DFT results

formula, method, remark, pressure (p) [GPa]
a-C₅₃H₄₇ (density 1.506 g/cm³), r²SCAN+rVV10, a learned potential made the glass, 2.3
a-C₆₀H₂₃Si₉O₈ (density 2.259 g/cm³), r²SCAN+rVV10, a learned potential made the glass, 4.4
a-Si₂₉C₃₆N₉H₂₆ (density 1.934 g/cm³), r²SCAN+rVV10, a learned potential made the glass, -3.1
a-Si₉₃N₇ (density 2.479 g/cm³), r²SCAN+rVV10, a learned potential made the glass, 2.7